DFT results

With PBEsol, we obtain for orthorhombic HfZrV2O8 (space group C222) a cell volume V of 293.7 Å³ and a number of formula units Z of 2.